Ca5Ag4Ge (P4/mmm, #123) by DFT (r2SCAN) -> volume 24.8 Å³ per atom
YNi2Al2 (I4/mmm, #139) by DFT (PBEsol) -> volume 15.9 Å³ per atom
BeCdSi2P4 (I-4, #82) by r2SCANh -> volume 18.8 Å³ per atom
VRu4Ga3 (I4/mmm, #139) by DFT (r2SCAN) -> volume 13.4 Å³ per atom